Calculated properties

| Crystal | Space group | System | Method | Remark | Result |
|---|---|---|---|---|---|
| Sr3Cr2HfO9 | C2 | - | r²SCAN+U and HSE06 | - | optical dielectric constant 5.35; ε$_{ion}$ 34.4; refractive index n 2.31; refractive index anisotropy (Δn) 0.155; reflectivity below the band gap 0.157; electronic polarizability α$_{e}$ 25.5 Å³ per formula unit |
| C$_{16}$H$_{13}$BrN$_{4}$O$_{4}$S | P$\bar{1}$, No. 2 | - | r²SCAN+rVV10 | - | mean atomic volume 10.5 Å³ per atom |
| YAgSeS | P21 | - | r2SCAN | - | distance to the convex hull 20 meV per atom; E$_{coh}$ 4.61 eV/atom; density 5.50 g/cm^3 |
| HgWAsPSe$_{2}$ | P3m1, No. 156 | - | DD-RSH-CAM with spin-orbit coupling | - | computed VBM–CBM gap 1.00 eV |
| Ti$_{2}$Co$_{3}$Ni | R$\bar{3}$m, No. 166 | - | r2SCAN | - | mean atomic volume 12.5 Å³ per atom |
| Ru$_{2}$Si contact to CdSe(0001) | - | - | r²SCAN with HSE06 band edges | this method failed a lab check: a barrier's change between two contacts on one III–V crystal; this method failed a lab check: a barrier's change between two nitrides or other such compounds on Si or Ge | electron Schottky barrier -0.371 eV; hole Schottky barrier 1.79 eV |
| ScFeAl$_{2}$ | Cmcm, No. 63 | spins antiparallel between neighbouring (100) planes | PBEsol | - | N(E) within ~0.4 eV of E$_{F}$ 0.950 states/eV per atom; maximum local spin moment 0.000 μB; energy relative to the ferromagnetically initialized state 2.35 meV per Fe atom |
| LiVRuSi | F$\bar{4}$3m, No. 216 | - | r2SCAN | - | mean atomic volume 12.3 Å³ per atom |
| TiMoN$_{2}$ | Pmmn, No. 59 | - | PET-OMat-S (machine-learned potential) | - | softest optical mode frequency at q = 0 (negative if unstable) 208.8 1/cm |
| AgAuZn$_{5}$ | P4/mmm, No. 123 | - | r2SCAN | - | wavelength of the reflectance dip 690 nm; dip reflectivity R$_{dip}$ 79 % |
| InGa7Sn2 | Cmmm | 119Sn Mössbauer spectrum | r2SCAN | - | tin isomer shift referenced to SnO$_{2}$ or CaSnO$_{3}$ 2.75 mm/s; Mössbauer quadrupole splitting of tin -0.23 mm/s; EFG V$_{zz}$ (Sn) 2.57 ×10²¹ V/m²; tin electric field gradient (EFG) asymmetry parameter 0.63 |
| CuFeO | P4/nmm, No. 129 | - | r2SCAN | - | incompressibility 173 GPa |
| ZnBeTe$_{2}$ | R3m, No. 160 | - | r²SCAN+rVV10 | - | magnitude of C$_{Q}$(Be) 0.054 MHz; highest Be NQR frequency 0.027 MHz |
| Sc$_{3}$Cu$_{4}$Ga$_{2}$ | P$\bar{3}$m1, No. 164 | - | r2SCAN | - | ρλ along the worst axis 19.9 ×10⁻¹⁶ Ω m² |
| HfMn$_{2}$Ga$_{4}$ | I4/mmm, No. 139 | - | r2SCAN | - | average Hf Bader charge 1.42 e; average Mn Bader charge 0.34 e; average Ga Bader charge -0.52 e |
| KRbMg3GeP4 | P2 | - | HSE06 | - | softest optical mode frequency at q = 0 (negative if unstable) 48.71 1/cm |
| Pd$_{2}$Al$_{5}$ | C2/c, No. 15 | - | r2SCAN | - | CIELAB lightness L* 81; colour parameter a* 1; color parameter b* -2; chroma in the CIE L*a*b* colour space 2 |
| pyrochlore yttrium pyrogermanate | - | O vacancy, crystallographic site 48f, atomic coordinates (0.42, 0.12, 0.12) | r²SCAN with HSE06 band edges | further charges may be stable | ZPL (h⁺ capture at q = 0) 3.36 eV; lattice relaxation energy for hole capture by the 0 charge state 1.38 eV; mean phonon energy of the q → q + 1 hole-capture transition with q = 0 52 meV; lower bound to the Huang-Rhys S factor for hole capture at a centre in charge state 0 26.4; ΔE$_{b}$ (classical, nonradiative hole capture, q = 0) 0.72 eV; peak emission energy E$_{em}$ for hole capture at charge 0 (if radiative) 1.99 eV |
| KLa(SO$_{4}$)$_{2}$·H$_{2}$O | P3$_{2}$21, No. 154 | - | r2SCAN | - | nearest-neighbour H–O distance 0.97 Å; nearest-neighbour S–O distance 1.47 Å; nearest-neighbour La–O distance 2.54 Å; nearest-neighbour K–O distance 2.57 Å |
| BaRhPdIn$_{2}$ | P4/nmm, No. 129 | - | r2SCAN | - | reflectivity (450 nm) 49 %; reflectivity (550 nm) 62 %; reflectivity (633 nm) 63 %; reflectivity (650 nm) 63 % |
| Cs$_{3}$ThU$_{3}$Se$_{8}$ | R$\bar{3}$m, No. 166 | - | r²SCAN+rVV10 | - | number of 5f electrons per uranium atom in filled states 3.1; band center ε_5f − E$_{F}$ of occupied U states -0.67 eV; number of 4p electrons per selenium atom in filled states 4.7; band center ε_4p − E$_{F}$ of occupied Se states -3.54 eV |
| KAlGe | P$\bar{6}$m2, No. 187 | - | r²SCAN+rVV10 | - | computed smallest direct gap 0.857 eV |
| Mg$_{3}$NiPt$_{2}$In$_{3}$ | P$\bar{6}$2m, No. 189 | - | r2SCAN | - | CIELAB lightness L* 85; colour parameter a* 0.00; color parameter b* 9; chroma in the CIE L*a*b* colour space 9 |
| BaAlSi$_{5}$O$_{2}$N$_{7}$ | P1, No. 1 | - | r²SCAN with the gap of HSE06, with independent particles | - | thin-film extinction coefficient (k) at λ = 193 nm 0.34; refractive index n of the film at 193 nm 2.46 |
| C18H12ClCu2N4O2 | Ama2 | - | r²SCAN+rVV10 | - | average Cu Bader charge 0.91 e; average C Bader charge 0.31 e; average O Bader charge -1.21 e; average N Bader charge -1.32 e; average H Bader charge 0.10 e; average Cl Bader charge -0.75 e |
| a-Ta$_{25.6}$La$_{2.1}$Hf$_{1.8}$O$_{70.6}$ | - | - | r²SCAN+rVV10 | a learned potential made the glass | electronic dielectric constant 4.28; static dielectric constant 20.2 |
| RbKZn2P2 | P-3m1 | - | PBEsol | - | incompressibility 40 GPa |
| CsKSiO3 | P-1 | - | r2SCAN | - | EFG V$_{zz}$ (Cs) 4.79 ×10²¹ V/m²; cesium electric field gradient (EFG) asymmetry parameter 0.52; magnitude of C$_{Q}$(Cs) 0.397 MHz; highest Cs NQR frequency 0.083 MHz; EFG V$_{zz}$ (K) -1.89 ×10²¹ V/m²; potassium electric field gradient (EFG) asymmetry parameter 0.41 |
| SrYNiO$_{4}$ | I4mm, No. 107 | - | r²SCAN+U | - | PDOS(E$_{F}$) of strontium 4d orbitals per eV per atom of Sr 0.014; PDOS(E$_{F}$) of yttrium 4d orbitals per eV per atom of Y 0.014; PDOS(E$_{F}$) of nickel 3d orbitals per eV per atom of Ni 0.24; PDOS(E$_{F}$) of oxygen 2p orbitals per eV per atom of O 0.14 |
| beta-gallium(II) sulfide | P6$_{3}$/mmc, No. 194 | n-type carriers | HSE06 + spin-orbit coupling | - | thermopower at 900 K for a doping level of 1e+18 cm⁻³ -684 μV K⁻¹; thermopower at 900 K for a doping level of 1e+19 cm⁻³ -486 μV K⁻¹; thermopower at 900 K for a doping level of 1e+20 cm⁻³ -291 μV K⁻¹; thermopower at 900 K for a doping level of 1e+21 cm⁻³ -118 μV K⁻¹ |
| CsKVCl6 | Cm | - | r²SCAN+U+rVV10 | - | EFG V$_{zz}$ (Cs) 3.89 ×10²¹ V/m²; cesium electric field gradient (EFG) asymmetry parameter 0.68; magnitude of C$_{Q}$(Cs) 0.322 MHz; highest Cs NQR frequency 0.066 MHz; EFG V$_{zz}$ (K) 0.42 ×10²¹ V/m²; potassium electric field gradient (EFG) asymmetry parameter 0.75 |
| Cu$_{2}$InBS$_{4}$ | I$\bar{4}$, No. 82 | - | r2SCAN | - | softest optical mode frequency at q = 0 (negative if unstable) 76.00 1/cm; average lattice thermal conductivity at 300 K 4.337 W/m·K; phonon thermal conductivity perpendicular to the c-axis at 300 K 4.245 W/m·K; c-axis lattice thermal conductivity at 300 K 4.521 W/m·K; isotropic average of the lattice thermal conductivity tensor at 300 K in the absence of isotopic disorder 4.377 W/m·K |